r2SCAN gives Ca1 Cl6 Gd3 K1 O5 Y2 [P31m, #157] a unit cell volume (Z = 1) of 423.4 Å³.
r2SCAN gives Cu1 Li2 Si2 [I4₁/amd, #141] a cell volume of 282.6 Å³ and a number of formula units Z of 4.
r2SCAN+rVV10 predicts that Al1 In1 Te3 [Cc, #9] has a cell volume (20 atoms) of 683.0 Å³.
GAM gives Pb4 Se5 Sr1 [Immm, #71] a unit cell volume (Z = 2) of 651.0 Å³ and a volume per atom of 32.55 Å³.
SevenNet-0 (machine-learned potential) gives anatase TiO₂ [I4₁/amd, #141] a volume of the conventional unit cell (12 atoms) of 140.9 Å³.
r2SCAN predicts that In1 Pd2 Sr2 [C2/c, #15] has a volume of the conventional unit cell (20 atoms) of 515.6 Å³.
MACE-MPA-0 (machine-learned potential) predicts that Ca2 Ge1 Mg2 Si1 [Pmn2₁, #31] has a volume of the conventional unit cell of 277.2 Å³, a number of formula units Z of 2 and a volume per atom of 23.10 Å³.
r2SCAN predicts that Ir1 Li1 O6 Pm2 [P2₁/c, #14] has a cell volume V (20 atoms) of 237.8 Å³.
PBE predicts that AuBiZr2O6 [P4/mmm] has a cell volume V of 140.5 Å³, a number of formula units Z of 1 and a volume per atom of 14.05 Å³.
SevenNet-l3i5 (machine-learned potential) gives Zr7NbN8 [C2/m] a cell volume V of 387.8 Å³ and a number of formula units Z of 2.
PBEsol gives K1 Nb1 O3 [R-3, #148] a cell volume V (hexagonal axes, Z = 6) of 450.3 Å³.
LDA predicts that Ge2 Mo1 Si2 Ta1 [Amm2, #38] has a volume of the unit cell (12 atoms) of 173.6 Å³.
r2SCAN predicts that Fe2 Pt9 W1 [P4/mmm, #123] has a unit-cell volume (12 atoms) of 178.8 Å³.
MACE-MPA-0 (machine-learned potential) predicts that Mo1 Ru1 [Pmma, #51] has a conventional cell volume of 59.91 Å³ and a number of formula units Z of 2.
r2SCAN predicts that Cl2 O11 W4 [P3m1, #156] has a cell volume V of 1024 Å³ and a number of formula units Z of 3.
r2SCAN+U gives Cd1 Fe1 O3 [R-3c, #167] a unit cell volume (hexagonal axes, Z = 6) of 319.5 Å³.
rSCAN predicts that Al1 Ga1 Se5 [I-4, #82] has a volume of the unit cell (Z = 2) of 353.0 Å³ and a volume per atom of 25.21 Å³.
PBEsol gives Al4 Co1 Cu1 [R-3m, #166] a unit cell volume (hexagonal axes) of 274.1 Å³ and a number of formula units Z of 3.
r2SCAN gives Br3 Cd1 Tl1 [Pnma, #62] a conventional cell volume of 612.2 Å³ and a number of formula units Z of 4.
PBE gives Ge2 Se3 Sn1 [Cm, #8] a unit cell volume of 306.9 Å³, a number of atoms in the cell of 12 and a volume per atom of 25.57 Å³.
PET-OMat-S (machine-learned potential) predicts that FeCo2B4 [Immm] has a unit-cell volume of 106.6 Å³, a number of formula units Z of 2 and a volume per atom of 7.612 Å³.
r2SCAN predicts that Al9 Mg2 Rh3 [C2/c, #15] has a unit-cell volume (Z = 4) of 894.9 Å³.
r2SCAN gives ZnTa2O6 [Pbcn] a conventional cell volume of 407.5 Å³ and a number of atoms in the cell of 36.
r2SCAN+rVV10 gives Cd1 Mg1 S2 [P-4m2, #115] a unit-cell volume of 94.88 Å³ and a number of formula units Z of 1.
MACE-MPA-0 (machine-learned potential) gives Hf1 O3 Zr2 [P-62c, #190] a cell volume (12 atoms) of 153.5 Å³.
PBE+D3(BJ) predicts that In1 S1 [R3m, #160] has a cell volume (hexagonal axes) of 314.2 Å³ and a number of formula units Z of 6.
SevenNet-l3i5 (machine-learned potential) gives Cu1 F6 K1 Na1 Rb1 [F-43m, #216] a volume of the unit cell of 601.5 Å³ and a number of formula units Z of 4.
PET-MAD-S 1.6 (machine-learned potential) gives FrKAgAuTe2 [P3m1] a cell volume (Z = 1) of 210.0 Å³.
r2SCAN+SOC predicts that C4 Hf1 W1 Zr2 [Pmmm, #47] has a unit cell volume (Z = 1) of 96.63 Å³.
r2SCAN predicts that In3 N1 Sb2 [P3m1, #156] has a volume of the conventional unit cell (6 atoms) of 168.7 Å³ and a volume per atom of 28.12 Å³.
BEEF-vdW gives Co1 Mo2 Pt1 [I4/mmm, #139] a cell volume (Z = 2) of 114.7 Å³.
rev-vdW-DF2 predicts that Mo3 Se3 Te5 W1 [P3m1, #156] has a cell volume (12 atoms) of 281.6 Å³.